CsAu in Pm-3m, +2.4% biaxial strain in the (110) plane by WC (remark: doubtful) → electron band mass 0.22 mₑ
AlBNP in P3m1, -0.5% uniaxial strain along [11-20] by PBEsol → electron band mass 0.42 mₑ
PdIBr in P21/c by r2SCAN → electron band mass 0.98 mₑ
zincblende TeZn, under biaxial strain of -3.6% in the (001) plane by PBEsol → electron band mass 0.09 mₑ [observed: unstrained TeZn (cubic, F-43m): electron mass 0.122 m_e]
NaCl-type OSr, +2.25% biaxial strain parallel to (001), zero out-of-plane strain by GLLB-SC → electron band mass 0.59 mₑ [observed: unstrained OSr (Fm-3m): electron mass 0.77 m_e (polaron, Hall mobility)]
KBr (potassium bromide) in Fm-3m, No. 225, cell parameters taken from RbBr by r2SCAN → electron band mass 0.42 mₑ [observed: unstrained KBr (Fm-3m): electron mass 0.7 m_e (polaron, cyclotron resonance)]
sphalerite-type CdTe, ε = +3% along [001], all other strain components zero by PBEsol+D3(BJ) → electron band mass 0.05 mₑ [observed: unstrained CdTe (zincblende, F-43m): electron mass 0.096 m_e (298 K)]
Mg3ZnSn2O8 in Pm by r2SCAN → electron band mass 0.29 mₑ
wurtzite AlN in P6_3mc, No. 186, at 6 GPa by mBJ → electron band mass 0.35 mₑ
NbFeAs in F-43m by PBEsol → electron band mass 0.29 mₑ
Cu2CdSiSe4 in I-4, +1.2% biaxial strain in the (001) plane by PBEsol → electron band mass 0.06 mₑ
rutile O2Sn by PBEsol → electron band mass 0.18 mₑ [observed: electron mass 0.3 m_e (density-of-states)]